DFT results

CuInS2 (R3m, #160) by PET-OMAD-S (machine-learned potential) => entropy at 298.15 K 137.20 J/(mol K)
Sc2RuCo (P4/mmm) by r²SCAN => entropy at 298.15 K 117.32 J/(mol K)
TaZrB4 (P6/mmm, #191) by PET-OMAD-S (machine-learned potential) => entropy at 298.15 K 85.92 J/(mol K)
TeO3 (R-3c, #167), under 2 GPa by PET-OMAD-S (machine-learned potential) => entropy at 298.15 K 70.12 J/(mol K); vs experiment: TeO3 (R-3c) at ambient pressure: standard entropy = 63.48 J/(mol K) (298 K)
ZrAu2 (I4/mmm, #139) by PET-OMAD-S (machine-learned potential) => entropy at 298.15 K 127.44 J/(mol K)
TaPt2 (I4/mmm, #139) by GGA-PBEsol => entropy at 298.15 K 127.56 J/(mol K)
NiAs-type IrSb by PET-OMAD-S (machine-learned potential) => entropy at 298.15 K 79.86 J/(mol K)
Zr2S (P-3m1, #164) by PET-OMAD-S (machine-learned potential) => entropy at 298.15 K 86.34 J/(mol K)
CaAgSb (P63mc, #186) by GGA-PBEsol => entropy at 298.15 K 123.48 J/(mol K)
α-B (R-3m), at 2.5 GPa by PET-OMAD-S (machine-learned potential) => entropy at 298.15 K 5.151 J/(mol K); vs experiment: B (β-rhombohedral, R-3m) at ambient pressure: standard entropy = 5.86 J/(mol K) (298 K)
Ca3N2 (P63/mmc, #194) by r²SCAN => entropy at 298.15 K 121.40 J/(mol K); vs experiment: Ca3N2 (Ia-3): standard entropy = 105 J/(mol K) (single crystal, 298 K)
MoIr (P4/mmm, #123) by r²SCAN => entropy at 298.15 K 67.52 J/(mol K)